Task: estimate the r2SCAN+U result for Li4Mn3Ti2O10 in P-1.
Answer: ΔE_f -2.49 eV atom⁻¹

Q: What does r2SCAN+rVV10 give for C₁₆H₁₈ClN₃O in P1̄, #2?
A: The ΔE_f is -0.12 eV atom⁻¹.

Q: What does PET-OMat-S (machine-learned potential) give for ordered YPd₂Sn₀.₅Si₁.₅ in Amm2, #38?
A: The ΔE_f is -0.86 eV atom⁻¹.

Task: estimate the HSE06 result for Sc₂AsSe in P4/mmm, #123 (remark: doubtful: it includes the strain energy of another functional's geometry).
Answer: ΔE_f -1.73 eV atom⁻¹